Simulation summary

NH$_4$CdCl$_3$ (Pnma, No. 62) / r2SCAN+rVV10 / shortest N–H distance 1.02 Å / shortest H–Cl distance 2.26 Å / shortest Cd–Cl distance 2.54 Å
Ir$_2$Al$_2$Si (P-3m1, No. 164) / r2SCAN / shortest Ir–Si distance 2.49 Å / shortest Ir–Al distance 2.51 Å
MgTiF$_5$ (C2/c, No. 15) / r2SCAN+U / shortest Ti–F distance 1.90 Å / shortest Mg–F distance 1.94 Å
Mn$_3$Co$_2$ (R-3m, No. 166) / r2SCAN / shortest Mn–Co distance 2.47 Å